DFT results

Task: estimate the DFT (r2SCAN) result for the (1 1 0) surface of triclinic ordered Ga1.75Al0.25O3 in P-1 (Ga3AlO8 termination above 4 Ga).
Answer: bulk CBM minus lowest unoccupied surface-state energy 0.11 eV and mean tensile surface stress (τ11 + τ22)/2 2.8 N/m

Task: estimate the DFT (r2SCAN) result for the (1 0 0) surface of monoclinic Cu2WO5 in C2/m (2 O termination above Cu).
Answer: bulk CBM minus lowest unoccupied surface-state energy 0.52 eV and mean tensile surface stress (τ11 + τ22)/2 1.8 N/m

Task: estimate the DFT (r2SCAN) result for the (101) surface of Sr3In2O6 in I4/mmm (ending in InO over O).
Answer: bulk CBM minus lowest unoccupied surface-state energy 0.14 eV and mean tensile surface stress (τ11 + τ22)/2 1.0 N/m

Task: estimate the DFT (r2SCAN) result for the (1 0 0) surface of orthorhombic Y3ScO6 in Cmc2_1 (Y termination above 2 O).
Answer: bulk CBM minus lowest unoccupied surface-state energy 1.63 eV and mean tensile surface stress (τ11 + τ22)/2 0.4 N/m

Q: What does r2SCAN+rVV10 give for the (0 0 1) surface of monoclinic Se2O5 in P2_1/c (O termination above O and Se)?
A: The bulk CBM minus lowest unoccupied surface-state energy is 0.13 eV and the mean tensile surface stress (τ11 + τ22)/2 is 0.3 N/m.

Task: estimate the r2SCAN+U result for the (001) surface of CaFeO2 in P-421m (ending in Ca over 2 O).
Answer: bulk CBM minus lowest unoccupied surface-state energy 0.68 eV and mean tensile surface stress (τ11 + τ22)/2 -0.9 N/m

Task: estimate the DFT (r2SCAN) result for the (11-20) surface of ZnHfN2 in P3m1 (ending in ZnHfN2 over ZnHfN2).
Answer: bulk CBM minus lowest unoccupied surface-state energy 0.23 eV and mean tensile surface stress (τ11 + τ22)/2 0.5 N/m

Task: estimate the r2SCAN+rVV10 result for the (1-10) surface of C20H28N4NiO14 in P-1 (ending in H over H2N (out of CH4ON), 2 C (out of C4H), C2H (out of C4H), CH2O (out of CH4ON), HO and N).
Answer: bulk CBM minus lowest unoccupied surface-state energy 0.10 eV and mean tensile surface stress (τ11 + τ22)/2 0.2 N/m